[SevenNet-l3i5 (machine-learned potential)] tetragonal Ru₃IrNiAl₅ [P4mm]: cell volume V = 134.4 Å³, number of atoms in the cell = 10, volume per atom = 13.44 Å³
[PBE+D3(BJ)] hexagonal TlGaSeTe [P6₃mc]: volume of the conventional unit cell = 238.9 Å³, number of atoms in the cell = 8
[MACE-MPA-0 (machine-learned potential)] tetragonal Ba₂AgCd₄Al₃ [P4̄m2]: volume of the conventional unit cell (Z = 1) = 267.3 Å³, volume per atom = 26.73 Å³
[PBE] tetragonal Mn₂RuPt [I4/mmm]: conventional cell volume = 108.6 Å³, number of formula units Z = 2
[PBEsol] orthorhombic thorium sesquisulfide (Th₂S₃) [Pnma]: cell volume = 448.0 Å³, number of atoms in the cell = 20
[r²SCAN+rVV10] orthorhombic CdBi₂ [Pnnm]: cell volume = 182.9 Å³, number of formula units Z = 2
[PBE] InAlO3 [R32]: conventional cell volume (hexagonal axes) = 327.3 Å³, number of atoms in the cell = 30
[r2SCAN] hexagonal Li₃Hf₉N₁₁ [P6₃mc]: unit cell volume (Z = 2) = 515.7 Å³
[PBEsol] cubic BaMnWSiO₆ [F4̄3m]: cell volume V = 497.9 Å³, number of formula units Z = 4
[r²SCAN+rVV10] MgF2 [I41/amd]: cell volume V = 142.0 Å³, number of atoms in the cell = 12
[PET-OMat-S (machine-learned potential)] Ba2CoZnN2 [Pmmm]: volume of the unit cell (6 atoms) = 122.0 Å³
[PET-OMat-S (machine-learned potential)] cubic Ir₄Mg₃In₅ [P4̄3m]: cell volume V = 256.6 Å³, number of formula units Z = 1
[r2SCAN] Sr2AgZn2 [C2/m]: volume of the conventional unit cell (20 atoms) = 561.4 Å³
[PBE] rhombohedral MgRuO₃ [R3̄]: unit cell volume (hexagonal axes, Z = 6) = 323.1 Å³, volume per atom = 10.77 Å³
[PBE] L10 NiPt [P4/mmm]: unit cell volume (2 atoms) = 26.78 Å³
[r²SCAN+rVV10] HgBe4Te5 [I-4]: unit cell volume = 490.2 Å³, number of formula units Z = 2
[r2SCAN] Sr2AgIn [P21/m]: unit-cell volume (Z = 2) = 274.8 Å³
[PBE] orthorhombic AgAl₃ [Cmmm]: volume of the unit cell (8 atoms) = 134.8 Å³
[r²SCAN+rVV10] cubic Cd₃PbO [Pm3̄m]: volume of the conventional unit cell (5 atoms) = 101.4 Å³, volume per atom = 20.29 Å³
[r2SCAN] SiGeN4 [P21/c]: unit-cell volume (12 atoms) = 94.73 Å³
[GFN1-xTB (tight binding)] trigonal Ga₃AlN₄ [P3m1]: cell volume V = 102.5 Å³, number of formula units Z = 1
[r2SCAN] orthorhombic barium chloroiodide (BaICl) [Pnma]: unit-cell volume = 422.8 Å³, number of formula units Z = 4, volume per atom = 35.23 Å³
[vdW-DF-cx] GaAlP2 [Cm]: volume of the conventional unit cell (24 atoms) = 502.0 Å³, volume per atom = 20.92 Å³
[HSE06] CaYCuHgO4 [P2/m]: volume of the unit cell = 130.0 Å³, number of atoms in the cell = 8
[vdW-DF-cx+U] Sr2WMoO8 [I-4]: volume of the unit cell = 349.0 Å³, number of formula units Z = 2, volume per atom = 14.54 Å³
[r2SCAN] rhombohedral Sc₃B [R3̄m]: conventional cell volume (hexagonal axes, 12 atoms) = 251.3 Å³, volume per atom = 20.95 Å³
[r2SCAN] hexagonal MgCd₅Se₆ [P6̄2m]: cell volume (Z = 1) = 326.0 Å³, volume per atom = 27.17 Å³
[r2SCAN] monoclinic Zn₂Si₂Sb₃P [C2]: volume of the unit cell = 400.6 Å³, number of formula units Z = 2, volume per atom = 25.04 Å³
[PBEsol] Cs2KOCl [P4/mmm]: cell volume V (Z = 1) = 167.9 Å³
[r2SCAN] MgCd2Hg2Se5 [I-4m2]: unit cell volume (20 atoms) = 572.9 Å³
[optB88-vdW] cubic Zn₃Sb₂P₄ [P4̄3m]: cell volume V (Z = 1) = 223.8 Å³
[r2SCAN] orthorhombic RhPd₂ [Immm]: volume of the unit cell = 88.38 Å³, number of atoms in the cell = 6